compound	symmetry	theory	elastic modulus c11 [GPa]	elastic modulus c12 [GPa]	elastic modulus c13 [GPa]	elastic modulus c22 [GPa]	elastic modulus c23 [GPa]	elastic modulus c33 [GPa]
B₄EuRu	Pbam, no. 55	r²SCAN	458	70.5	101	455	102	393
La3Sn7	Cmmm	r²SCAN	101	40.5	43.6	63.6	41.0	92.1